DFT results

Task: estimate the r2SCAN+rVV10 result for GaCd<sub>2</sub>CuO<sub>4</sub> (I-42m).
Answer: total magnetic moment 0.2 μB per formula unit

Task: estimate the r2SCAN+rVV10 result for Zr<sub>2</sub>KTe<sub>6</sub> (Amm2).
Answer: total magnetic moment 0.00 μB per formula unit

Q: What does r2SCAN+rVV10 give for In<sub>2</sub>SrSe<sub>4</sub> (Fddd)?
A: The total magnetic moment is 0.00 μB per formula unit.

Task: estimate the r2SCAN result for MnSc<sub>6</sub>P<sub>2</sub> (P-62m).
Answer: total magnetic moment 1.51 μB per formula unit

Q: What does r2SCAN give for Sc<sub>5</sub>Ca<sub>2</sub>O<sub>9</sub> (C2/m)?
A: The total magnetic moment is 0.00 μB per formula unit.

Q: What does r2SCAN give for Ag<sub>2</sub>Hf<sub>2</sub>N (R-3m)?
A: The total magnetic moment is 0.00 μB per formula unit.

Task: estimate the r2SCAN result for Bi<sub>2</sub>GdO<sub>4</sub>Br (P4/mmm).
Answer: total magnetic moment 0.00 μB per formula unit

Q: What does rVV10 give for RuTeF (P3m1) (remark: another spin order may be lower)?
A: The total magnetic moment is 1.00 μB per formula unit.